[r2SCAN meta-GGA] niobium nickel phosphide (NbNiP) (space group #62): vibrational free energy (50 K) = 44 meV/atom, vibrational free energy (100 K) = 43 meV/atom, vibrational free energy (200 K) = 31 meV/atom, vibrational free energy (298 K) = 9 meV/atom, vibrational free energy (600 K) = -97 meV/atom, vibrational free energy (1000 K) = -296 meV/atom
[DD-RSH-CAM] greenockite (CdS), lithium on the cadmium site: transition level above valence band (+1/-1) = 0.77 eV, transition level below conduction band (+1/-1) = 2.05 eV
[r²SCAN+rVV10] sodium uranium sulfide (Na2U3S8) (space group #12): net moment = 0.15 μB per atom
[r²SCAN+SOC] Sr2Pb (space group Pnma), (001) surface, 20.2 Å film (remark: doubtful: it includes the strain energy of another functional's geometry): surface energy = 0.53 J/m²
[r²SCAN+rVV10] C14H12Co3N2O12 (space group #2), 300 K: median speed (heat carriers along the worst direction) = 1.7 km/s, median lifetime (heat carriers along the worst direction) = 6.7 ps
[r²SCAN+rVV10] ML MoS2/ZrSiTe interface: unrelaxed work of separation = 0.292 J/m², spacing = 3.49 Å, work function of the contact = 4.89 eV, change of vacuum level on adding the sheet = 0.131 eV
[r2SCAN meta-GGA] α-Al3Y (remark: metallic, and in good metals electrons carry most of the heat): electronic thermal conductivity by Wiedemann Franz at 300 K = 48 W/(m K), bulk over shear modulus = 1.66, longitudinal sound speed = 6.11 km/s, transverse sound speed = 3.53 km/s, mean sound speed = 3.92 km/s, Debye temperature = 433 K, minimum lattice thermal conductivity = 1.0 W/(m K)
[r2SCAN meta-GGA] Ag2S4SiSr (space group #23): electron Frohlich coupling = 1.25, electron polaron binding = 31 meV, electron polaron mass = 0.36 m_e, hole Frohlich coupling = 1.52, hole polaron binding = 38 meV, hole polaron mass = 0.57 m_e
[r²SCAN+DMFT at 600 K with a fixed double counting, paramagnetic] ScFe3Co8Ga4 (space group R-3m): paramagnet's gap by DMFT = 0.0 eV, largest instantaneous local moment along one axis by DMFT = 2.83 μB, paramagnet's largest lasting local moment along one axis by DMFT = 2.63 μB
[r2SCAN meta-GGA] barium nickel arsenide (Ba2Ni3As4) (space group #69): reflectance (450 nm) = 44 %, reflectance (550 nm) = 42 %, reflectance (633 nm) = 42 %, reflectance (650 nm) = 42 %
[HSE06 with spin–orbit coupling] tetragonal TlInSe2 (space group I4/mcm), electrons: Seebeck coefficient at 600 K (doping 1e+18 per cm³) = -484 μV/K, Seebeck coefficient at 600 K (doping 1e+19 per cm³) = -290 μV/K, Seebeck coefficient at 600 K (doping 1e+20 per cm³) = -128 μV/K
[r²SCAN+U] FO5Ti3 (space group #2): bulk modulus = 180 GPa
[r2SCAN meta-GGA] B2O6SnZr (space group #148): distance to the next valence band = 1.27 eV
[r²SCAN+U] NiO6Sb2 (space group #150): electron mass (in the ab plane) = 0.25 m_e, electron mass (along c) = 0.23 m_e
[r²SCAN with spin–orbit coupling] rock-salt PbTe (space group Fm-3m), holes (remark: The undoped crystal's own electrons and holes change the coefficient by 10 μV/K or more up to 10¹⁸ per cm³ at 300 K, up to 10¹⁹ at 600 K and up to 10²⁰ at 900 K, and the second set's often at heavier doping and lower temperature too. Those values hang on the gap, and on giving electrons and holes the same relaxation time. r2SCAN usually makes a gap too narrow. HSE06 gives these bands a gap of 0.20 eV): Seebeck coefficient at 600 K (doping 1e+18 per cm³) = 21 μV/K, Seebeck coefficient at 600 K (doping 1e+19 per cm³) = 244 μV/K, Seebeck coefficient at 600 K (doping 1e+20 per cm³) = 229 μV/K, Seebeck coefficient at 600 K (doping 1e+21 per cm³) = 102 μV/K
[r²SCAN with HSE06 band edges] CaMgP2O7 (space group P-1), Mg on Ca's site, in the growth that favours it most: formation energy with Fermi level at valence band top (charge +1) = -0.75 eV, formation energy with Fermi level at valence band top (charge 0) = 0.56 eV
[r²SCAN with spin–orbit coupling] half-Heusler PdSbSc, free holes (remark: The undoped crystal's own electrons and holes change the coefficient by 10 μV/K or more up to 10¹⁸ per cm³ at 300 K, up to 10¹⁹ at 600 K and up to 10²⁰ at 900 K, and the second set's often at heavier doping and lower temperature too. Those values hang on the gap, and on giving electrons and holes the same relaxation time. HSE06 gives these bands a gap of 0.40 eV): highest power factor over relaxation time (with a coefficient of at least 100 microvolt per K, 300 K) = 6.5 ×10¹⁰ W/(m K² s), highest power factor over relaxation time (with a coefficient of at least 100 microvolt per K, 600 K) = 22 ×10¹⁰ W/(m K² s)
[r²SCAN+D3(BJ)] N9P (space group #148): hole mass (harmonic mean over directions) = 4.388 m_e
[rVV10] perovskite KZnF3 (space group Pm-3m): energy of formation = -2.71 eV per atom
[r2SCAN meta-GGA] vanadium niobium germanide (V2Nb2Ge3) (space group #166) (remark: doubtful: the run may have ended in a false, metastable or unconverged electronic or spin state): volume = 16.5 Å³ per atom
[r2SCAN meta-GGA] BrCCe2N3 (space group #65): net moment = 0.29 μB per atom
[DFT (PBEsol)] cerium palladium antimonide (CePdSb) (space group #194), (11-20) slab, 4.6 Å slab: computed band gap = 0.00 eV
[r2SCAN meta-GGA] N2SY3 (space group #164): field gradient Vzz (N) = 0.32 ×10²¹ V/m², field gradient's asymmetry (N) = 0.00, quadrupole coupling size (N) = 0.157 MHz, highest NQR line (N) = 0.118 MHz, field gradient Vzz (S) = 2.24 ×10²¹ V/m², field gradient's asymmetry (S) = 0.00
[HSE06 with spin–orbit coupling] Ba2MgBi2 intermetallic (space group #36), free holes: highest power factor over relaxation time (with a coefficient of at least 100 microvolt per K, 300 K) = 4.6 ×10¹⁰ W/(m K² s)
[r²SCAN+rVV10] chromium tantalum selenide (Cr2TaSe6) (space group #12): resistivity times mean free path along worst axis = 109 ×10⁻¹⁶ Ω m², spin polarisation of current = 4 %
[r²SCAN+rVV10] non-crystalline Al-B-Si-O-N (cation ratio Al:B:Si = 78:13:9, N/(N+O) = 0.1) (remark: a learned potential made the glass): density = 2.993 g/cm³, Young's modulus = 147.000 GPa, mean coordination of the cations = 4.388, mean bond length = 1.774 Å, formation energy = -2.887 eV/atom
[PET-OMat-S (machine-learned potential)] Mo4Ir intermetallic (space group #87): elastic constant C44 = 112.6 GPa, Poisson's ratio (Hill average) = 0.361, longitudinal speed of sound in a polycrystal = 5.413 km/s, transverse speed of sound in a polycrystal = 2.523 km/s, elastic Debye temperature = 338.8 K
[DFT-LDA] B3Ca4LiN6 (space group #229): lowest optical phonon at the zone centre (negative if imaginary) = 147.0 cm⁻¹
[r2SCAN meta-GGA] Ba2NiSn6 intermetallic (space group #164): states at the Fermi level per eV per atom of its element (Ba 5d) = 0.22, states at the Fermi level per eV per atom of its element (Ni 3d) = 0.40, states at the Fermi level per eV per atom of its element (Sn 5s) = 0.057, states at the Fermi level per eV per atom of its element (Sn 5p) = 0.35
[PET-OMat-S (machine-learned potential)] scandium gallium aluminum nitride (ScGaAlN3) (space group #44), -0.75% axial strain in the [010] direction: energy relative to the unstrained cell = 0.444 meV/atom, uniaxial stress, positive in tension = -1.899 GPa
[HSE06 hybrid DFT] ordered HgSe0.8Te0.2 (space group #166): computed band gap = 0.00 eV
[r2SCAN meta-GGA] copper zinc zirconium selenide (Cu2ZnZrSe4) (space group #121), [001]–[100] shear strain: +3% (remark: doubtful): static permittivity = 12.0